1. Cu0.59Zr0.41 amorphous alloy: DFT (r2SCAN) (remark: a learned potential made the glass; this method failed its lab check) κ_total at 300 K 4.95 W/m·K, electron thermal conductivity at 300 K 4.29 W/m·K, vibrational contribution to the thermal conductivity at 300 K 0.66 W/m·K